compound  symmetry  system  functional  result
FeAl₅  #140  double counting: fixed, kelvin: 600  r2SCAN+DMFT at 600 K with a fixed double counting, paramagnetic  band gap of the paramagnetic state from DMFT 0.0 eV
Fe₆CoAl  #123  -  r2SCAN+DMFT at 600 K with a fixed double counting, paramagnetic  band gap of the paramagnetic state from DMFT 0.0 eV; highest DMFT-calculated instantaneous local moment along the quantization axis 2.47 Bohr magnetons; largest long-lived local moment along one axis in paramagnetic DMFT 2.07 Bohr magnetons
Nb6Mn6BeSi3BP  P3  double counting: fixed, bands: pbesol, kelvin: 600  PBEsol+DMFT at 600 K with a fixed double counting, paramagnetic  band gap of the paramagnetic state from DMFT 0.0 eV; m*/m_DFT from DMFT 2.18; electronic specific heat coefficient γ per formula unit from dynamical mean-field theory 65.4 mJ/(mol K²); largest long-lived local moment along one axis in paramagnetic DMFT 1.10 Bohr magnetons; highest DMFT-calculated instantaneous local moment along the quantization axis 2.32 Bohr magnetons
NbCrMnAl₅  #107  double counting: fixed, bands: pbesol, kelvin: 600  PBEsol+DMFT at 600 K with a fixed double counting, paramagnetic  band gap of the paramagnetic state from DMFT 0.0 eV; largest long-lived local moment along one axis in paramagnetic DMFT 2.41 Bohr magnetons; highest DMFT-calculated instantaneous local moment along the quantization axis 2.97 Bohr magnetons